{"compound": "MnIr3", "space_group": "P-6m2", "system": "(11-20) surface, 6.7 Å film", "method": "LDA", "remark": "doubtful: it includes the strain energy of another functional's geometry", "surface formation energy [J m⁻²]": 4.10}
{"compound": "Ba₄Cu₃SnO₉", "space_group": "Pm-3n, #223", "method": "r2SCAN", "K0 [GPa]": 123}
{"compound": "MnInPaO₆", "space_group": "P312, #149", "method": "r2SCAN+U", "Mn–O nearest-neighbor distance [angstrom]": 1.92, "In–O nearest-neighbor distance [angstrom]": 2.14, "Pa–O nearest-neighbor distance [angstrom]": 2.20}
{"compound": "IrO₂(110) on top of BaS(100)", "method": "r2SCAN+rVV10", "remark": "this method failed a lab check: work of separation", "work of separation W_sep [J m⁻²]": 1.14}
{"compound": "Bi₃SbSe₆", "space_group": "P2₁/m, #11", "method": "HSE06 + SOC", "Seebeck coefficient along the most conductive principal axis at 600 K without doping [μV/K]": -497, "Seebeck coefficient along the most conductive principal axis at 900 K without doping [μV/K]": -341, "undoped Seebeck coefficient along the second-best conducting direction at 600 K [μV/K]": -335, "undoped Seebeck coefficient along the second-best conducting direction at 900 K [μV/K]": -226, "Seebeck coeff. (intrinsic, 3rd most conductive direction, 600 K) [μV/K]": -223, "Seebeck coeff. (intrinsic, 3rd most conductive direction, 900 K) [μV/K]": -149}
{"compound": "ZnAl2O4 spinel", "space_group": "Fd-3m", "system": "Zn on Al's site, in the growth that favours it most", "method": "r2SCAN with HSE06 band edges", "remark": "further charges may be stable", "formation energy at the VBM for charge state 0 [eV]": 1.47, "formation energy at the VBM for charge state -1 [eV]": 3.34}
{"compound": "Cs₃Ir₂H₉", "space_group": "P6₃/mmc, #194", "method": "HSE06", "computed band gap [eV]": 3.51}
{"compound": "UNiSb₂", "space_group": "P4/nmm, #129", "method": "r2SCAN", "position of the reflectivity dip [nm]": 530, "reflectivity at the dip wavelength [%]": 44}
{"compound": "ScSi₃", "space_group": "Cmcm, #63", "method": "r2SCAN", "real part ε1 of the complex permittivity for 633 nm light": -0.75, "imaginary relative permittivity (2nk) at 633 nm": 26}
{"compound": "Ni6MnFe2Si3O16", "space_group": "R3m", "method": "HSE06", "E_f [eV/atom]": -2.02}
{"compound": "Li₈N₂Te", "space_group": "I4₁md, #109", "system": "vacant Te site", "method": "DD-RSH-CAM", "(1+/2+) thermodynamic transition level above the valence band edge [eV]": 1.32, "(1+/2+) thermodynamic transition level below the conduction band edge [eV]": 2.66, "(0/1+) thermodynamic transition level above the valence band edge [eV]": 1.96, "donor ionization energy (0/1+) [eV]": 2.02}
{"compound": "WFe₂B₄", "space_group": "Immm, #71", "method": "r2SCAN", "log-log slope of magnetic moment versus volume": 2.68, "K [GPa]": 269}
{"compound": "NbV2Si", "space_group": "Cmcm", "method": "r2SCAN", "CIELAB lightness": 78, "CIELAB red-green coordinate a*": 0.00, "b* value": 2, "CIE 1976 a,b chroma": 2}
{"compound": "PtAl4Ge", "space_group": "P4/mmm", "system": "(101) surface, 10.3 Å film", "method": "PBEsol", "near-Fermi-level density of states (DOS, window half-width ≈ 0.2 eV) [states/eV per atom]": 0.215}
{"compound": "Sr₂NiCuSb₂", "space_group": "P-6m2, #187", "method": "HSE06", "remark": "doubtful", "near-Fermi-level density of states (DOS, window half-width ≈ 0.4 eV) [states/eV per atom]": 0.251}
{"compound": "C₁₄H₁₂BrNO₂", "space_group": "Pc, #7", "method": "r2SCAN+rVV10", "H–O nearest-neighbor distance [angstrom]": 1.02, "C–H nearest-neighbor distance [angstrom]": 1.08, "C–N nearest-neighbor distance [angstrom]": 1.29, "C–O nearest-neighbor distance [angstrom]": 1.34, "NN C–C separation [angstrom]": 1.38, "C–Br nearest-neighbor distance [angstrom]": 1.90}
{"compound": "HfPdSi", "space_group": "P-62m", "method": "r2SCAN", "CIELAB lightness": 75, "CIELAB red-green coordinate a*": 1, "b* value": 2, "CIE 1976 a,b chroma": 2}
{"compound": "Sc6Ga3Al", "space_group": "P21/m", "method": "r2SCAN", "Sc 3d contribution to N(EF) in states per eV per Sc atom": 0.81, "Ga 4s contribution to N(EF) in states per eV per Ga atom": 0.013, "Ga 4p contribution to N(EF) in states per eV per Ga atom": 0.24, "Al 3p contribution to N(EF) in states per eV per Al atom": 0.19}
{"compound": "LaGe", "space_group": "Cmcm, #63", "method": "r2SCAN", "C11 [GPa]": 116, "C12 [GPa]": 44.3, "C13 [GPa]": 51.3, "C22 [GPa]": 129, "C23 [GPa]": 26.3, "C33 [GPa]": 113}
{"compound": "Sc₇Fe₂Se₂", "space_group": "Imm2, #44", "method": "r2SCAN", "average Bader charge of Sc [e]": 1.27, "average Bader charge of Fe [e]": -2.81, "average Bader charge of Se [e]": -1.63}
{"compound": "NiAs-type AlP", "space_group": "P6₃/mmc, #194", "method": "r2SCAN+D3(BJ)-ATM", "near-Fermi-level density of states (DOS, window half-width ≈ 0.4 eV) [states/eV per atom]": 0.146}
{"compound": "Ca5MgTe6", "space_group": "C2/m", "system": "Mg vacancy", "method": "r2SCAN+rVV10 with HSE06 band edges", "number of unpaired electrons per defect of charge -1": 1, "number of unpaired electrons per defect of charge -2": 0.00}
{"compound": "Zn2SnSb2", "space_group": "I4cm", "method": "HSE06", "computed band gap [eV]": 0.00}
{"compound": "Gd₂Zn₆Ge₃", "space_group": "P-62m, #189", "system": "(0001) face, top layer Gd₂Zn₃, then Zn₃Ge₃ and, on the other side, top layer Zn₃Ge₃, then Gd₂Zn₃", "method": "r2SCAN", "surface energy averaged over both terminations [J m⁻²]": 1.29, "directionally averaged mean tensile surface stress f [N/m]": 1.8}